First-principles data

* tetragonal MgAs2O4 in No. 135: r²SCAN rms displacement of Mg along c at 298 K 0.067 angstrom, Mg RMS displacement ⊥ c at 298 K 0.092 angstrom, rms displacement of As along c at 298 K 0.080 angstrom, As RMS displacement ⊥ c at 298 K 0.088 angstrom, rms displacement of O along c at 298 K 0.078 angstrom, O RMS displacement ⊥ c at 298 K 0.108 angstrom